First-principles data

Formula & Space group & Functional & Result \\
\hline
triclinic In11Sb3O24 & P1 & r2SCAN meta-GGA & n(Sb 5p) per atom summed over filled states 1.1; centre of gravity of the occupied Sb 5p states with respect to the top of the valence band -4.35 eV; n(O 2p) per atom summed over filled states 5.0; centre of gravity of the occupied O 2p states with respect to the top of the valence band -2.11 eV \\
Tl2SnCl2F2 & I4/mmm & r²SCAN+rVV10 & n(Sn 5p) per atom summed over filled states 0.9; centre of gravity of the occupied Sn 5p states with respect to the top of the valence band -5.71 eV; n(Cl 3p) per atom summed over filled states 5.4; centre of gravity of the occupied Cl 3p states with respect to the top of the valence band -3.74 eV; n(F 2p) per atom summed over filled states 5.6; centre of gravity of the occupied F 2p states with respect to the top of the valence band -5.38 eV \\
Ta4GaSi & P4/mcc & r2SCAN meta-GGA & n(Ta 5d) per atom summed over filled states 4.0; normalized first moment of the occupied Ta 5d projected density of states about EF -2.37 eV; n(Ga 4s) per atom summed over filled states 1.0; normalized first moment of the occupied Ga 4s projected density of states about EF -7.71 eV; n(Ga 4p) per atom summed over filled states 2.5; normalized first moment of the occupied Ga 4p projected density of states about EF -3.61 eV \\
trigonal TiZr3As2P2 & P3m1 & r2SCAN meta-GGA & n(As 4p) per atom summed over filled states 3.8; normalized first moment of the occupied As 4p projected density of states about EF -3.27 eV; n(P 3p) per atom summed over filled states 3.8; normalized first moment of the occupied P 3p projected density of states about EF -4.16 eV \\
monoclinic InTl3K2I6 & C2/m & r²SCAN+rVV10 & n(K 3p) per atom summed over filled states 6.0; centre of gravity of the occupied K 3p states with respect to the top of the valence band -13.63 eV; n(Tl 6s) per atom summed over filled states 2.0; centre of gravity of the occupied Tl 6s states with respect to the top of the valence band -4.52 eV; n(Tl 6p) per atom summed over filled states 0.9; n(In 5s) per atom summed over filled states 1.9 \\
orthorhombic Mo6WV & Cmmm & r2SCAN meta-GGA & n(V 3d) per atom summed over filled states 3.8; normalized first moment of the occupied V 3d projected density of states about EF -1.95 eV; n(W 5d) per atom summed over filled states 4.8; normalized first moment of the occupied W 5d projected density of states about EF -2.97 eV; n(Mo 4d) per atom summed over filled states 5.2; normalized first moment of the occupied Mo 4d projected density of states about EF -2.85 eV \\
CaIrPdSn2 & P4/nmm & r2SCAN meta-GGA & n(Ir 5d) per atom summed over filled states 8.3; normalized first moment of the occupied Ir 5d projected density of states about EF -2.58 eV; n(Pd 4d) per atom summed over filled states 9.4; normalized first moment of the occupied Pd 4d projected density of states about EF -3.31 eV; n(Sn 5s) per atom summed over filled states 1.5; normalized first moment of the occupied Sn 5s projected density of states about EF -7.89 eV \\
monoclinic NiCuI4 & C2 & r²SCAN+U+rVV10 & n(Cu 3d) per atom summed over filled states 9.8; normalized first moment of the occupied Cu 3d projected density of states about EF -2.60 eV; n(Ni 3d) per atom summed over filled states 8.4; normalized first moment of the occupied Ni 3d projected density of states about EF -4.10 eV; n(I 5p) per atom summed over filled states 5.3; normalized first moment of the occupied I 5p projected density of states about EF -2.04 eV \\
LaIrGeO & P4/nmm & r2SCAN meta-GGA & n(La 5d) per atom summed over filled states 1.4; normalized first moment of the occupied La 5d projected density of states about EF -3.89 eV; n(La 4f) per atom summed over filled states 0.2; normalized first moment of the occupied La 4f projected density of states about EF -3.07 eV; n(Ir 5d) per atom summed over filled states 8.1; normalized first moment of the occupied Ir 5d projected density of states about EF -2.69 eV \\
trigonal FeMn13Si2O22 & P-3m1 & r²SCAN+U & n(O 2p) per atom summed over filled states 5.2; normalized first moment of the occupied O 2p projected density of states about EF -4.67 eV \\
monoclinic ReTiCa2O6 & P21/m & r²SCAN+U & n(Ti 3d) per atom summed over filled states 2.0; centre of gravity of the occupied Ti 3d states with respect to the top of the valence band -5.05 eV; n(Re 5d) per atom summed over filled states 4.6; centre of gravity of the occupied Re 5d states with respect to the top of the valence band -3.93 eV; n(O 2p) per atom summed over filled states 5.1; centre of gravity of the occupied O 2p states with respect to the top of the valence band -4.59 eV \\
monoclinic Au2Ba2P & C2/m & r²SCAN+rVV10 & n(Ba 5p) per atom summed over filled states 6.0; normalized first moment of the occupied Ba 5p projected density of states about EF -13.89 eV; n(Au 5d) per atom summed over filled states 9.8; normalized first moment of the occupied Au 5d projected density of states about EF -4.63 eV; n(P 3p) per atom summed over filled states 4.5; normalized first moment of the occupied P 3p projected density of states about EF -2.52 eV \\
tetragonal PdCr3N & P-4m2 & r2SCAN meta-GGA & n(Cr 3d) per atom summed over filled states 4.8; normalized first moment of the occupied Cr 3d projected density of states about EF -2.02 eV; n(Pd 4d) per atom summed over filled states 9.3; normalized first moment of the occupied Pd 4d projected density of states about EF -3.13 eV; n(N 2p) per atom summed over filled states 4.3; normalized first moment of the occupied N 2p projected density of states about EF -5.60 eV \\
trigonal VNaCs2H6 & P-3m1 & r2SCAN meta-GGA & n(Cs 5p) per atom summed over filled states 6.0; centre of gravity of the occupied Cs 5p states with respect to the top of the valence band -8.60 eV; n(V 3d) per atom summed over filled states 3.6; centre of gravity of the occupied V 3d states with respect to the top of the valence band -1.07 eV; n(H 1s) per atom summed over filled states 1.5; centre of gravity of the occupied H 1s states with respect to the top of the valence band -2.15 eV \\
rhombohedral WTa4C5 & R-3m & r2SCAN meta-GGA & n(Ta 5d) per atom summed over filled states 3.7; n(W 5d) per atom summed over filled states 4.6; n(C 2p) per atom summed over filled states 3.4; normalized first moment of the occupied C 2p projected density of states about EF -5.24 eV \\
tetragonal SnIrSc2 & P4/mmm & r2SCAN meta-GGA & n(Sc 3d) per atom summed over filled states 1.9; normalized first moment of the occupied Sc 3d projected density of states about EF -2.60 eV; n(Ir 5d) per atom summed over filled states 8.1; normalized first moment of the occupied Ir 5d projected density of states about EF -3.31 eV; n(Sn 5s) per atom summed over filled states 1.4; normalized first moment of the occupied Sn 5s projected density of states about EF -7.74 eV \\
monoclinic PbCs4O3 & P21 & r²SCAN+rVV10 & n(O 2p) per atom summed over filled states 5.2; centre of gravity of the occupied O 2p states with respect to the top of the valence band -1.20 eV \\
monoclinic KAsH & C2/m & r2SCAN meta-GGA & n(K 3p) per atom summed over filled states 6.0; centre of gravity of the occupied K 3p states with respect to the top of the valence band -15.36 eV; n(As 4s) per atom summed over filled states 1.7; centre of gravity of the occupied As 4s states with respect to the top of the valence band -11.04 eV; n(As 4p) per atom summed over filled states 3.9; centre of gravity of the occupied As 4p states with respect to the top of the valence band -3.21 eV \\
La2IrCu & P21/m & r2SCAN meta-GGA & n(La 5d) per atom summed over filled states 2.2; normalized first moment of the occupied La 5d projected density of states about EF -2.27 eV; n(La 4f) per atom summed over filled states 0.2; normalized first moment of the occupied La 4f projected density of states about EF -2.01 eV; n(Ir 5d) per atom summed over filled states 8.1; normalized first moment of the occupied Ir 5d projected density of states about EF -2.48 eV \\
orthorhombic RhY3 & Pnma & r2SCAN meta-GGA & n(Y 4d) per atom summed over filled states 2.0; normalized first moment of the occupied Y 4d projected density of states about EF -1.52 eV; n(Rh 4d) per atom summed over filled states 8.4; normalized first moment of the occupied Rh 4d projected density of states about EF -2.68 eV \\
Mn3Cr3Te2O16 & P1 & r²SCAN+U & n(Mn 3d) per atom summed over filled states 4.8; centre of gravity of the occupied Mn 3d states with respect to the top of the valence band -4.74 eV; n(Cr 3d) per atom summed over filled states 4.1; centre of gravity of the occupied Cr 3d states with respect to the top of the valence band -2.71 eV; n(Te 5s) per atom summed over filled states 0.7; centre of gravity of the occupied Te 5s states with respect to the top of the valence band -11.23 eV \\
orthorhombic CoNbZr & Fddd & r2SCAN meta-GGA & n(Zr 4d) per atom summed over filled states 3.2; normalized first moment of the occupied Zr 4d projected density of states about EF -1.94 eV; n(Nb 4d) per atom summed over filled states 4.3; normalized first moment of the occupied Nb 4d projected density of states about EF -1.90 eV; n(Co 3d) per atom summed over filled states 7.9; normalized first moment of the occupied Co 3d projected density of states about EF -1.98 eV \\
rhombohedral Pb2TlNaCl6 & R3 & r²SCAN+rVV10 & n(Cl 3p) per atom summed over filled states 5.5; centre of gravity of the occupied Cl 3p states with respect to the top of the valence band -2.04 eV \\
triclinic C5H9N3S & P-1 & r²SCAN+rVV10 & n(C 2p) per atom summed over filled states 2.7; centre of gravity of the occupied C 2p states with respect to the top of the valence band -5.26 eV; n(H 1s) per atom summed over filled states 0.6; centre of gravity of the occupied H 1s states with respect to the top of the valence band -6.30 eV; n(N 2p) per atom summed over filled states 3.6; centre of gravity of the occupied N 2p states with respect to the top of the valence band -5.73 eV \\